{"compound": "RbCu2VS4", "space_group": "No. 40", "method": "r2SCAN", "ρ_calc [g/cm3]": 3.54, "ΔE vs. competing phases [meV atom⁻¹]": -19, "E_coh [eV/atom]": 4.11}
{"compound": "ZrV(BO3)2", "space_group": "No. 148", "method": "r2SCAN", "ρ_calc [g/cm3]": 4.26, "ΔE vs. competing phases [meV atom⁻¹]": 40, "E_coh [eV/atom]": 6.84}
{"compound": "Ta3NbTc4", "space_group": "No. 229", "method": "r2SCAN", "ρ_calc [g/cm3]": 13.36, "ΔE vs. competing phases [meV atom⁻¹]": 2, "E_coh [eV/atom]": 7.46, "density of states at the Fermi level [per eV per atom]": 0.23}
{"compound": "NaBaOH", "space_group": "No. 129", "method": "r2SCAN", "ρ_calc [g/cm3]": 4.294, "mean distance to the closest neighbouring atom [Å]": 2.275, "cell parameter a [Å]": 4.041, "c-axis length [Å]": 8.398, "average nearest-neighbor distance at the 5-coordinate Na site [Å]": 2.193}
{"compound": "Sc4Co3Cu", "space_group": "P4/mmm", "method": "r²SCAN+rVV10", "ρ_calc [g/cm3]": 5.54, "ΔE vs. competing phases [meV atom⁻¹]": -1, "E_coh [eV/atom]": 4.79, "density of states at the Fermi level [per eV per atom]": 0.45}
{"compound": "BaMg2V2O8", "space_group": "No. 142", "method": "r²SCAN+U", "ρ_calc [g/cm3]": 4.24, "ΔE vs. competing phases [meV atom⁻¹]": -22}
{"compound": "Y2ZnNiSe5", "space_group": "No. 194", "method": "r²SCAN+rVV10", "ρ_calc [g/cm3]": 5.57, "ΔE vs. competing phases [meV atom⁻¹]": 352, "E_coh [eV/atom]": 4.33, "density of states at the Fermi level [per eV per atom]": 0.62}
{"compound": "InGaAsP", "space_group": "No. 25", "method": "r2SCAN", "ρ_calc [g/cm3]": 4.99, "ΔE vs. competing phases [meV atom⁻¹]": 54, "E_coh [eV/atom]": 3.27}